formula; symmetry; functional; remark; result
β-copper monochloride; -; GFN1-xTB (tight binding); -; "unit cell volume 83.66 Å³; number of atoms in the cell 4"
elemental selenium (Se); P-3m1, No. 164; r2SCAN+rVV10; -; "unit-cell volume (3 atoms) 71.76 Å³; volume per atom 23.92 Å³"
zinc-blende SnC; F-43m; DFT (LDA); -; "unit-cell volume (Z = 4) 125.0 Å³; volume per atom 15.63 Å³"
VFe2Pd4Pt2; C2/m, No. 12; MACE-MPA-0 (machine-learned potential); -; cell volume V (18 atoms) 261.1 Å³
CrGe4; Im-3m, No. 229; DFT (r2SCAN); -; unit cell volume (10 atoms) 187.1 Å³
Co5S4Br2; Pm, No. 6; r2SCAN+rVV10; -; "volume of the conventional unit cell 218.7 Å³; number of atoms in the cell 11"
Ba2TiSnO6; Fm-3m, No. 225; MS2; -; unit-cell volume (Z = 4) 535.4 Å³
Ge2Sc2Se5; P-3m1, No. 164; r2SCAN+rVV10; -; cell volume (9 atoms) 210.5 Å³
Ta3W; R-3m, No. 166; PET-MAD-S 1.6 (machine-learned potential); -; "unit cell volume (hexagonal axes) 209.2 Å³; number of atoms in the cell 12; volume per atom 17.43 Å³"
Zn3CdSe4; P-43m; DFT (PBEsol); -; "volume of the conventional unit cell 189.5 Å³; number of atoms in the cell 8"
Pd7SnAs2Te2; I4/mmm, No. 139; DFT (r2SCAN); -; "unit cell volume 463.9 Å³; number of atoms in the cell 24"
Cr2Co3Ni3; Fmmm, No. 69; DFT (PBEsol); doubtful; "volume of the conventional unit cell 335.6 Å³; number of atoms in the cell 32"
rock-salt BaO; Fm-3m; DFT (r2SCAN); -; "volume of the conventional unit cell 170.4 Å³; number of formula units Z 4"
Ta2Se5; Cmmm, No. 65; DFT (PBE); -; "volume of the unit cell 403.0 Å³; number of atoms in the cell 14"
mullite-type Al5O6(BO3); -; hybrid DFT (HSE06); -; cell volume V (60 atoms) 654.6 Å³
Co2Al13Zn; Amm2, No. 38; DFT (PBE); -; "cell volume 492.7 Å³; number of formula units Z 2; volume per atom 15.40 Å³"
BaNb2Bi2O11; R-3m, No. 166; PET-OMat-S+D3(BJ) (machine-learned potential); -; cell volume V (hexagonal axes, 48 atoms) 860.0 Å³
YScCSe; R3m, No. 160; hybrid DFT (HSE06); -; "unit cell volume (hexagonal axes) 217.4 Å³; number of atoms in the cell 12; volume per atom 18.12 Å³"
Hf2TiW3C2; P3m1, No. 156; OFR2; -; volume of the unit cell (Z = 1) 117.8 Å³
Ba6SbB3S12; P21/c, No. 14; rVV10; -; unit cell volume (Z = 4) 2281 Å³
Co2PdNi; Pmmm, No. 47; DFT (PBE); -; volume of the unit cell (4 atoms) 48.61 Å³
K2Pt; Fm-3m, No. 225; hybrid DFT (HSE06); doubtful: two programs disagree under PBEsol; "unit-cell volume 451.4 Å³; number of formula units Z 4"
HfMoN2; P-6m2, No. 187; r2SCAN+SOC; -; "conventional cell volume 42.96 Å³; number of atoms in the cell 4; volume per atom 10.74 Å³"
ScPt8; I4/mmm; r2SCAN+SOC; -; "cell volume 278.5 Å³; number of formula units Z 2; volume per atom 15.47 Å³"
NaGaSnO4; I-4, No. 82; DFT (r2SCAN); -; "volume of the conventional unit cell 223.3 Å³; number of atoms in the cell 14; volume per atom 15.95 Å³"
Li2VS2; P-3m1, No. 164; r2SCAN+rVV10; -; "cell volume V 75.95 Å³; number of formula units Z 1; volume per atom 15.19 Å³"
Cu2FeAl; Fm-3m, No. 225; TM; not the ground state; cell volume V (Z = 4) 193.6 Å³
Mg2Cd3AgCu2; C222; DFT (r2SCAN); -; "unit cell volume 277.2 Å³; number of atoms in the cell 16"
Sn6H16O4P2; P-1, No. 2; r2SCAN+D3(BJ); -; volume of the unit cell (Z = 1) 427.0 Å³
SbSeI; Pnma; r2SCAN+rVV10; -; cell volume V (Z = 4) 384.2 Å³
AuInSb; P3m1, No. 156; PET-OMAD-S (machine-learned potential); -; "volume of the unit cell 72.40 Å³; number of formula units Z 1"
ordered Ta0.5Nb1.5Ni; Amm2, No. 38; DFT (PBEsol); -; "cell volume (12 atoms) 181.0 Å³; volume per atom 15.08 Å³"